- palladium nitrate [P21/c], hole carriers: HSE06 + SOC absolute Seebeck coefficient S(T = 600 K) at doping level N = 1e+18 cm⁻³ 785 μV/K, absolute Seebeck coefficient S(T = 600 K) at doping level N = 1e+19 cm⁻³ 587 μV/K, absolute Seebeck coefficient S(T = 600 K) at doping level N = 1e+20 cm⁻³ 388 μV/K, absolute Seebeck coefficient S(T = 600 K) at doping level N = 1e+21 cm⁻³ 188 μV/K
- Te [R-3], electrons: HSE06 + SOC absolute Seebeck coefficient S(T = 600 K) at doping level N = 1e+18 cm⁻³ -634 μV/K, absolute Seebeck coefficient S(T = 600 K) at doping level N = 1e+19 cm⁻³ -447 μV/K, absolute Seebeck coefficient S(T = 600 K) at doping level N = 1e+20 cm⁻³ -264 μV/K, absolute Seebeck coefficient S(T = 600 K) at doping level N = 1e+21 cm⁻³ -116 μV/K
- LaO7YZr2 [Imma], free carriers (electrons): r2SCAN + SOC absolute Seebeck coefficient S(T = 600 K) at doping level N = 1e+18 cm⁻³ -566 μV/K, absolute Seebeck coefficient S(T = 600 K) at doping level N = 1e+19 cm⁻³ -369 μV/K, absolute Seebeck coefficient S(T = 600 K) at doping level N = 1e+20 cm⁻³ -183 μV/K, absolute Seebeck coefficient S(T = 600 K) at doping level N = 1e+21 cm⁻³ -51 μV/K
- AgAuSe3Te [P21/m], free carriers (electrons): r2SCAN + SOC (remark: The undoped crystal's own electrons and holes change the coefficient by 10 μV/K or more up to 10¹⁹ per cm³ at 300 K, up to 10²⁰ at 600 K and up to 10²⁰ at 900 K, and the second set's often at heavier doping and lower temperature too. Those values, of which some even have their sign reversed, hang on the overlap, and on giving electrons and holes the same relaxation time. r2SCAN can close a real gap. HSE06 gives these bands a gap of 0.28 eV) absolute Seebeck coefficient S(T = 600 K) at doping level N = 1e+18 cm⁻³ 10 μV/K, absolute Seebeck coefficient S(T = 600 K) at doping level N = 1e+19 cm⁻³ -13 μV/K, absolute Seebeck coefficient S(T = 600 K) at doping level N = 1e+20 cm⁻³ -125 μV/K, absolute Seebeck coefficient S(T = 600 K) at doping level N = 1e+21 cm⁻³ -72 μV/K
- AgAl5Te8 [P-42m], free carriers (electrons): HSE06 + SOC absolute Seebeck coefficient S(T = 600 K) at doping level N = 1e+18 cm⁻³ -612 μV/K, absolute Seebeck coefficient S(T = 600 K) at doping level N = 1e+19 cm⁻³ -415 μV/K, absolute Seebeck coefficient S(T = 600 K) at doping level N = 1e+20 cm⁻³ -230 μV/K, absolute Seebeck coefficient S(T = 600 K) at doping level N = 1e+21 cm⁻³ -90 μV/K
- gold(I) sulfide [Pn-3m], hole carriers: r2SCAN + SOC absolute Seebeck coefficient S(T = 600 K) at doping level N = 1e+18 cm⁻³ 548 μV/K, absolute Seebeck coefficient S(T = 600 K) at doping level N = 1e+19 cm⁻³ 353 μV/K, absolute Seebeck coefficient S(T = 600 K) at doping level N = 1e+20 cm⁻³ 186 μV/K, absolute Seebeck coefficient S(T = 600 K) at doping level N = 1e+21 cm⁻³ 95 μV/K
- NaTi2(PO4)3 [R-3c], holes: HSE06 + SOC absolute Seebeck coefficient S(T = 600 K) at doping level N = 1e+18 cm⁻³ 672 μV/K, absolute Seebeck coefficient S(T = 600 K) at doping level N = 1e+19 cm⁻³ 474 μV/K, absolute Seebeck coefficient S(T = 600 K) at doping level N = 1e+20 cm⁻³ 278 μV/K, absolute Seebeck coefficient S(T = 600 K) at doping level N = 1e+21 cm⁻³ 96 μV/K
- BFKO4P [Cc], free carriers (electrons): HSE06 + SOC absolute Seebeck coefficient S(T = 600 K) at doping level N = 1e+18 cm⁻³ -507 μV/K, absolute Seebeck coefficient S(T = 600 K) at doping level N = 1e+19 cm⁻³ -311 μV/K, absolute Seebeck coefficient S(T = 600 K) at doping level N = 1e+20 cm⁻³ -134 μV/K
- AgZn2GaO4 [I-42m], electrons: r2SCAN + SOC (remark: The undoped crystal's own electrons and holes change the coefficient by 10 μV/K or more up to 10¹⁸ per cm³ at 600 K and up to 10¹⁹ at 900 K, and the second set's often at heavier doping and lower temperature too. Those values hang on the gap, and on giving electrons and holes the same relaxation time. r2SCAN usually makes a gap too narrow. HSE06 gives these bands a gap of 1.60 eV) absolute Seebeck coefficient S(T = 600 K) at doping level N = 1e+18 cm⁻³ -289 μV/K, absolute Seebeck coefficient S(T = 600 K) at doping level N = 1e+19 cm⁻³ -186 μV/K, absolute Seebeck coefficient S(T = 600 K) at doping level N = 1e+20 cm⁻³ -63 μV/K
- mercury telluride [P3221], hole carriers: r2SCAN + SOC (remark: The undoped crystal's own electrons and holes change the coefficient by 10 μV/K or more up to 10¹⁸ per cm³ at 600 K and up to 10¹⁹ at 900 K, and the second set's often at heavier doping and lower temperature too. Those values, of which some even have their sign reversed, hang on the gap, and on giving electrons and holes the same relaxation time. r2SCAN usually makes a gap too narrow. HSE06 gives these bands a gap of 0.89 eV) absolute Seebeck coefficient S(T = 600 K) at doping level N = 1e+18 cm⁻³ 557 μV/K, absolute Seebeck coefficient S(T = 600 K) at doping level N = 1e+19 cm⁻³ 433 μV/K, absolute Seebeck coefficient S(T = 600 K) at doping level N = 1e+20 cm⁻³ 240 μV/K, absolute Seebeck coefficient S(T = 600 K) at doping level N = 1e+21 cm⁻³ 88 μV/K
- potassium arsenite [Pbcm], hole carriers: r2SCAN + SOC (remark: The holes are so heavy that they may hop rather than move in bands, which the calculation assumes) absolute Seebeck coefficient S(T = 600 K) at doping level N = 1e+18 cm⁻³ 845 μV/K, absolute Seebeck coefficient S(T = 600 K) at doping level N = 1e+19 cm⁻³ 646 μV/K, absolute Seebeck coefficient S(T = 600 K) at doping level N = 1e+20 cm⁻³ 448 μV/K, absolute Seebeck coefficient S(T = 600 K) at doping level N = 1e+21 cm⁻³ 249 μV/K
- YCu3S3 [P-31m], electrons: r2SCAN + SOC absolute Seebeck coefficient S(T = 600 K) at doping level N = 1e+18 cm⁻³ -712 μV/K, absolute Seebeck coefficient S(T = 600 K) at doping level N = 1e+19 cm⁻³ -514 μV/K, absolute Seebeck coefficient S(T = 600 K) at doping level N = 1e+20 cm⁻³ -319 μV/K, absolute Seebeck coefficient S(T = 600 K) at doping level N = 1e+21 cm⁻³ -145 μV/K
- BiScSe3 [P21/m], hole carriers: HSE06 + SOC absolute Seebeck coefficient S(T = 600 K) at doping level N = 1e+18 cm⁻³ 540 μV/K, absolute Seebeck coefficient S(T = 600 K) at doping level N = 1e+19 cm⁻³ 342 μV/K, absolute Seebeck coefficient S(T = 600 K) at doping level N = 1e+20 cm⁻³ 152 μV/K, absolute Seebeck coefficient S(T = 600 K) at doping level N = 1e+21 cm⁻³ 47 μV/K
- C4N5Rb [P21/c], free carriers (electrons): r2SCAN + SOC (remark: The electrons are so heavy that they may hop rather than move in bands, which the calculation assumes) absolute Seebeck coefficient S(T = 600 K) at doping level N = 1e+18 cm⁻³ -739 μV/K, absolute Seebeck coefficient S(T = 600 K) at doping level N = 1e+19 cm⁻³ -540 μV/K, absolute Seebeck coefficient S(T = 600 K) at doping level N = 1e+20 cm⁻³ -341 μV/K, absolute Seebeck coefficient S(T = 600 K) at doping level N = 1e+21 cm⁻³ -136 μV/K
- tetragonal potassium hexachlorostannate, free carriers (electrons): HSE06 + SOC absolute Seebeck coefficient S(T = 600 K) at doping level N = 1e+18 cm⁻³ -513 μV/K, absolute Seebeck coefficient S(T = 600 K) at doping level N = 1e+19 cm⁻³ -317 μV/K, absolute Seebeck coefficient S(T = 600 K) at doping level N = 1e+20 cm⁻³ -140 μV/K
- Al2As4Ba2Sr [C2/m], hole carriers: HSE06 + SOC absolute Seebeck coefficient S(T = 600 K) at doping level N = 1e+18 cm⁻³ 610 μV/K, absolute Seebeck coefficient S(T = 600 K) at doping level N = 1e+19 cm⁻³ 416 μV/K, absolute Seebeck coefficient S(T = 600 K) at doping level N = 1e+20 cm⁻³ 226 μV/K, absolute Seebeck coefficient S(T = 600 K) at doping level N = 1e+21 cm⁻³ 71 μV/K
- Ag2Se2Sr [P-3m1], hole carriers: r2SCAN + SOC (remark: The undoped crystal's own electrons and holes change the coefficient by 10 μV/K or more up to 10¹⁸ per cm³ at 900 K, and the second set's often at heavier doping and lower temperature too. Those values hang on the gap, and on giving electrons and holes the same relaxation time. r2SCAN usually makes a gap too narrow. HSE06 gives these bands a gap of 1.39 eV) absolute Seebeck coefficient S(T = 600 K) at doping level N = 1e+18 cm⁻³ 628 μV/K, absolute Seebeck coefficient S(T = 600 K) at doping level N = 1e+19 cm⁻³ 433 μV/K, absolute Seebeck coefficient S(T = 600 K) at doping level N = 1e+20 cm⁻³ 257 μV/K, absolute Seebeck coefficient S(T = 600 K) at doping level N = 1e+21 cm⁻³ 119 μV/K
- HfO7Si2Sn [C2], hole carriers: r2SCAN + SOC absolute Seebeck coefficient S(T = 600 K) at doping level N = 1e+18 cm⁻³ 760 μV/K, absolute Seebeck coefficient S(T = 600 K) at doping level N = 1e+19 cm⁻³ 561 μV/K, absolute Seebeck coefficient S(T = 600 K) at doping level N = 1e+20 cm⁻³ 364 μV/K, absolute Seebeck coefficient S(T = 600 K) at doping level N = 1e+21 cm⁻³ 174 μV/K
- arsenic trisulfide [C2/m], hole carriers: r2SCAN + SOC (remark: The undoped crystal's own electrons and holes change the coefficient by 10 μV/K or more up to 10¹⁹ per cm³ at 900 K, and the second set's often at heavier doping and lower temperature too. Those values hang on the gap, and on giving electrons and holes the same relaxation time. r2SCAN usually makes a gap too narrow) absolute Seebeck coefficient S(T = 600 K) at doping level N = 1e+18 cm⁻³ 694 μV/K, absolute Seebeck coefficient S(T = 600 K) at doping level N = 1e+19 cm⁻³ 497 μV/K, absolute Seebeck coefficient S(T = 600 K) at doping level N = 1e+20 cm⁻³ 302 μV/K, absolute Seebeck coefficient S(T = 600 K) at doping level N = 1e+21 cm⁻³ 121 μV/K
- Ba2Mg3H10 [C2/m], electrons: r2SCAN + SOC absolute Seebeck coefficient S(T = 600 K) at doping level N = 1e+18 cm⁻³ -589 μV/K, absolute Seebeck coefficient S(T = 600 K) at doping level N = 1e+19 cm⁻³ -391 μV/K, absolute Seebeck coefficient S(T = 600 K) at doping level N = 1e+20 cm⁻³ -201 μV/K, absolute Seebeck coefficient S(T = 600 K) at doping level N = 1e+21 cm⁻³ -61 μV/K
- orthorhombic sodium hydroxide, free carriers (electrons): HSE06 + SOC absolute Seebeck coefficient S(T = 600 K) at doping level N = 1e+18 cm⁻³ -496 μV/K, absolute Seebeck coefficient S(T = 600 K) at doping level N = 1e+19 cm⁻³ -300 μV/K, absolute Seebeck coefficient S(T = 600 K) at doping level N = 1e+20 cm⁻³ -126 μV/K
- AlAsSeZn [R3m], hole carriers: HSE06 + SOC absolute Seebeck coefficient S(T = 600 K) at doping level N = 1e+18 cm⁻³ 570 μV/K, absolute Seebeck coefficient S(T = 600 K) at doping level N = 1e+19 cm⁻³ 376 μV/K, absolute Seebeck coefficient S(T = 600 K) at doping level N = 1e+20 cm⁻³ 204 μV/K, absolute Seebeck coefficient S(T = 600 K) at doping level N = 1e+21 cm⁻³ 86 μV/K
- CdS4Sc2 [Fd-3m], hole carriers: HSE06 + SOC absolute Seebeck coefficient S(T = 600 K) at doping level N = 1e+18 cm⁻³ 664 μV/K, absolute Seebeck coefficient S(T = 600 K) at doping level N = 1e+19 cm⁻³ 467 μV/K, absolute Seebeck coefficient S(T = 600 K) at doping level N = 1e+20 cm⁻³ 275 μV/K, absolute Seebeck coefficient S(T = 600 K) at doping level N = 1e+21 cm⁻³ 113 μV/K
- gallium tantalate [Cmmm], free carriers (electrons): r2SCAN + SOC absolute Seebeck coefficient S(T = 600 K) at doping level N = 1e+18 cm⁻³ -559 μV/K, absolute Seebeck coefficient S(T = 600 K) at doping level N = 1e+19 cm⁻³ -362 μV/K, absolute Seebeck coefficient S(T = 600 K) at doping level N = 1e+20 cm⁻³ -181 μV/K, absolute Seebeck coefficient S(T = 600 K) at doping level N = 1e+21 cm⁻³ -75 μV/K